formula; space group; functional; result
SnHgCa; P63mc, No. 186; PBE; net moment 0.00 μB/formula unit
Os2Ru2ThAs10P2; C2/m, No. 12; PBEsol; magnetic moment 0.00 μB per formula unit
Fe5CoB2; Amm2; r2SCAN; magnetic moment per formula unit 14.63 μB
Au3TlS2; P-3m1, No. 164; r2SCAN+rVV10; net magnetic moment 0.00 μB/formula unit